DFT results

Rb7Li5Cd3Mn2Fe2Se14 (C2) by r²SCAN+rVV10 => formation energy per atom -1.16 eV atom⁻¹